DFT results

LiNbMoO<sub>6</sub> (Pc) | an independent-particle absorption spectrum (r2SCAN, shifted to HSE06's gap) | birefringence (λ = 589 nm) 0.144 | n(589 nm) 2.36 | calculated absorption onset relative to the band gap 0.65 eV
Hg3Ta2O2F8 (P21/c) | an independent-particle absorption spectrum (r2SCAN+rVV10, shifted to HSE06's gap) | birefringence (λ = 589 nm) 0.813 | n(589 nm) 2.16 | calculated absorption onset relative to the band gap 0.00 eV
Si<sub>2</sub>Cl<sub>3</sub>F (Cm) | an independent-particle absorption spectrum (r2SCAN+rVV10, shifted to HSE06's gap) | birefringence (λ = 589 nm) 0.449 | n(589 nm) 1.93 | calculated absorption onset relative to the band gap 0.12 eV
monoclinic Cu<sub>2</sub>SiS<sub>3</sub> | an independent-particle absorption spectrum (r2SCAN+rVV10, shifted to HSE06's gap) | birefringence (λ = 589 nm) 0.099 | n(589 nm) 2.91 | calculated absorption onset relative to the band gap 0.12 eV
Hg<sub>8</sub>Sb<sub>3</sub>O<sub>4</sub>F<sub>15</sub> (P-1) | an independent-particle absorption spectrum (r2SCAN, shifted to HSE06's gap) | birefringence (λ = 589 nm) 0.233 | n(589 nm) 1.92 | calculated absorption onset relative to the band gap 0.15 eV